DFT results

| Crystal | Symmetry | Functional | Remark | ΔEf [eV atom⁻¹] |
|---|---|---|---|---|
| Y3Mn3Zn2N2 | R-3m, no. 166 | DFT (PBEsol) | - | -0.36 |
| HgGaCl4 | P-1, no. 2 | r2SCAN+D3(BJ) | doubtful: it includes the strain energy of another functional's geometry | -1.18 |